First-principles data

Calculations on ScHfZrCu in P4mm with r2SCAN meta-GGA yield an E_f of -0.1 eV/atom.